DFT results

r2SCAN shifted to the HSE06 gap predicts that orthorhombic K3Na4Si3(BF4)F18 (Imm2, no. 44) has a RI (long-wavelength limit) of 1.35, an ε∞ of 1.81, a real part of the complex refractive index at 589 nm of 1.35, a birefringence in the long-wavelength limit of 0.001, a birefringence (λ = 589 nm) of 0.001 and an Abbe number (νd) of 140. r2SCAN shifted to the HSE06 gap gives monoclinic CaGe(PO4)2 (C2/c, no. 15) a RI (long-wavelength limit) of 1.67, an ε∞ of 2.78, a real part of the complex refractive index at 589 nm of 1.68, a birefringence in the long-wavelength limit of 0.032, a birefringence (λ = 589 nm) of 0.033 and an Abbe number (νd) of 74. r2SCAN shifted to the HSE06 gap gives tetragonal C3A (I4/mmm, no. 139) a RI (long-wavelength limit) of 1.79, an ε∞ of 3.20, a real part of the complex refractive index at 589 nm of 1.81, a birefringence in the long-wavelength limit of 0.032, a birefringence (λ = 589 nm) of 0.034 and an Abbe number (νd) of 50. In experiments on Ca3Al2O6 (cubic, Pa-3), the refractive index is 1.71 (clinker mineral). r2SCAN shifted to the HSE06 gap predicts that orthorhombic RbCa2GaO4 (Cmcm, no. 63) has a RI (long-wavelength limit) of 1.77, an ε∞ of 3.13, a real part of the complex refractive index at 589 nm of 1.80, a birefringence in the long-wavelength limit of 0.009, a birefringence (λ = 589 nm) of 0.010 and an Abbe number (νd) of 41. r2SCAN+U shifted to the HSE06 gap gives monoclinic MnBO3 (C2/c, no. 15) a RI (long-wavelength limit) of 2.12, an ε∞ of 4.49, a real part of the complex refractive index at 589 nm of 2.36, a birefringence in the long-wavelength limit of 0.327, a birefringence (λ = 589 nm) of 0.498 and an optical absorption edge at 1 μm⁻¹ (direct transitions only) of 2.14 eV. r2SCAN+rVV10 shifted to the HSE06 gap predicts that triclinic C15H9NO3 (P-1, no. 2) has a RI (long-wavelength limit) of 1.96, an ε∞ of 3.83, a real part of the complex refractive index at 589 nm of 2.07, a birefringence in the long-wavelength limit of 0.668, a birefringence (λ = 589 nm) of 0.826 and an Abbe number (νd) of 9.5. r2SCAN+rVV10 shifted to the HSE06 gap gives monoclinic MnW2Se2S4 (Pc, no. 7) a RI (long-wavelength limit) of 3.48, an ε∞ of 12.1, a real part of the complex refractive index at 589 nm of 4.34, a birefringence in the long-wavelength limit of 0.730, a birefringence (λ = 589 nm) of 1.687 and an optical absorption edge at 1 μm⁻¹ (direct transitions only) of 1.34 eV. r2SCAN+rVV10 shifted to the HSE06 gap gives triclinic C14H18O12S2Zn (P-1, no. 2) a RI (long-wavelength limit) of 1.77, an ε∞ of 3.12, a real part of the complex refractive index at 589 nm of 1.81, a birefringence in the long-wavelength limit of 0.350, a birefringence (λ = 589 nm) of 0.402 and an Abbe number (νd) of 24. r2SCAN+U shifted to the HSE06 gap predicts that monoclinic Y2MgMnO6 (P21/c, no. 14) has a RI (long-wavelength limit) of 2.11, an ε∞ of 4.44, a real part of the complex refractive index at 589 nm of 2.17, a birefringence in the long-wavelength limit of 0.034, a birefringence (λ = 589 nm) of 0.038 and an Abbe number (νd) of 25. r2SCAN shifted to the HSE06 gap predicts that triclinic KAg2PtF8 (P-1, no. 2) has a RI (long-wavelength limit) of 2.11, an ε∞ of 4.46, a real part of the complex refractive index at 589 nm of 1.66, a birefringence in the long-wavelength limit of 0.907, a birefringence (λ = 589 nm) of 1.090 and an optical absorption edge at 1 μm⁻¹ (direct transitions only) of 1.36 eV. r2SCAN+U+rVV10 shifted to the HSE06 gap predicts that triclinic BiFe2Si2O9 (P1, no. 1) has a RI (long-wavelength limit) of 2.06, an ε∞ of 4.25, a real part of the complex refractive index at 589 nm of 2.26, a birefringence in the long-wavelength limit of 0.269, a birefringence (λ = 589 nm) of 0.481 and an optical absorption edge at 1 μm⁻¹ (direct transitions only) of 2.28 eV. r2SCAN shifted to the HSE06 gap predicts that hexagonal BaLaSi4N7 (P63mc, no. 186) has a RI (long-wavelength limit) of 2.17, an ε∞ of 4.71, a real part of the complex refractive index at 589 nm of 2.22, a birefringence in the long-wavelength limit of 0.005, a birefringence (λ = 589 nm) of 0.007 and an Abbe number (νd) of 31.